{"compound": "C4H10N2S4", "space_group": "P21/c", "method": "sX-LDA", "calculated smallest valence-to-conduction band gap at the same k-point [eV]": 1.254}
{"compound": "orthorhombic Ge1 S2", "space_group": "Ibam", "method": "r²SCAN + spin-orbit coupling", "spin splitting ΔE_VB [meV]": 0.00, "valence-band linear Rashba/Dresselhaus spin-splitting coefficient [eV Å]": 0.00, "spin-orbit-induced spin splitting in the conduction band [meV]": 0.00, "conduction-band spin-splitting coefficient α [eV Å]": 0.00}
{"compound": "tetragonal Cl4 Rb3 Tl1", "space_group": "I4/mmm", "system": "-3% equibiaxial strain in (100)", "method": "mTASK", "calculated smallest valence-to-conduction band gap at the same k-point [eV]": 6.030}
{"compound": "monoclinic Cl1 Ge1 O4 Pa1", "space_group": "C2/m", "method": "r2SCAN", "calculated spin-orbit-corrected direct band-gap energy [eV]": 2.84}
{"compound": "GeBr2", "space_group": "Cmcm", "method": "HSE06", "calculated E_g [eV]": 1.8}
{"compound": "orthorhombic B2 Cd3 O6", "space_group": "Pnnm", "system": "holes", "method": "r²SCAN + spin-orbit coupling", "Seebeck coefficient (1e+18 cm⁻³ doping, 600 K) [uV/K]": 666, "Seebeck coefficient (1e+19 cm⁻³ doping, 600 K) [uV/K]": 468, "Seebeck coefficient (1e+20 cm⁻³ doping, 600 K) [uV/K]": 275, "Seebeck coefficient (1e+21 cm⁻³ doping, 600 K) [uV/K]": 118}
{"compound": "orthorhombic Ga3 In2 Mg8", "space_group": "Cmmm", "method": "r2SCAN", "Drude plasma frequency [eV]": 4.72, "RMS Fermi velocity [×10⁵ m/s]": 7.10, "λ × ρ_0 [×10⁻¹⁶ Ω m²]": 16.7, "smallest principal plasma frequency [eV]": 4.46, "ħω_p (max) [eV]": 4.93, "resistivity–mean free path product along the best axis [×10⁻¹⁶ Ω m²]": 15.3}
{"compound": "tetragonal Cu4 S4 Zr1", "space_group": "I-42m", "method": "PBE0-1/3", "calculated E_g [eV]": 4.1}
{"compound": "BeSnPAs", "space_group": "I212121", "method": "r2SCAN", "hole effective mass (harmonic mean over directions) [m_0]": 0.204}
{"compound": "monoclinic S1 Sb1", "space_group": "P21/c", "system": "(010) face", "method": "r²SCAN+rVV10", "surface ionization potential (IP) [eV]": 5.5}
{"compound": "monoclinic Bi2 Mg8 Rh1", "space_group": "C2/m", "method": "r2SCAN", "C44 [GPa]": 17.2, "C55 [GPa]": 8.0, "C66 [GPa]": 7.2, "C15 [GPa]": -0.4, "C25 [GPa]": 7.0, "C35 [GPa]": 8.4}
{"compound": "orthorhombic O8 Ru1 Sb2 Ti1", "space_group": "Amm2", "method": "PBEsol+DMFT", "calculated E_g [eV]": 0.0}